DFT results

formula & space group & functional & result \\
\hline
RbNaAg2H4 & I-4 & r2SCAN & ρ 4.46 g/cc; E$_{coh}$ 2.17 eV atom⁻¹ \\
trigonal InGaAlAs$_3$ & #156 & LDA & lowest optical phonon frequency at Γ (imaginary shown as negative) 44.79 cm^-1 \\
hexagonal Tb$_8$CoGa$_3$ & #186 & r2SCAN & ρ 8.50 g/cc; E$_{hull}$ (compound itself excluded from the hull) -29 meV atom⁻¹ \\
rhombohedral KErTe$_2$ & #166 & PBE & ρ 5.39 g/cc \\